DFT results

rock-salt BaO (Fm-3m) by DFT-r2SCAN -> mean Bader effective charge QB of Ba 1.48 e, mean Bader effective charge QB of O -1.48 e
Ba2Mg4GaSi3 (P-4m2) by DFT-r2SCAN -> mean Bader effective charge QB of Ba 1.19 e, mean Bader effective charge QB of Mg 1.48 e, mean Bader effective charge QB of Ga -1.22 e, mean Bader effective charge QB of Si -2.36 e